Computed values

Calculations on BaCu2V2O8 [#122] with r²SCAN+U yield a cell volume (104 atoms) of 1333 Å³. Calculations on Nb2IrGa3 [R-3m] with PET-OMat-S (machine-learned potential) yield a cell volume (hexagonal axes, 18 atoms) of 285.6 Å³. With DFT (r2SCAN), we obtain for Mg2NF [R-3m] a cell volume (hexagonal axes, Z = 3) of 131.9 Å³. Calculations on Cs2Hg [R-3m] with vdW-DF-cx yield a cell volume (hexagonal axes, 9 atoms) of 615.9 Å³.